DFT results

r²SCAN+D3(BJ) gives SeTe3W2 (Pm, No. 6) (+2.25% (001) biaxial strain, out-of-plane dimension fixed) an average nearest-neighbour interatomic distance of 2.665 Å, a shortest W nearest-neighbour distance of 2.526 Å and a longest W–X distance (X = first-shell neighbor) of 2.889 Å.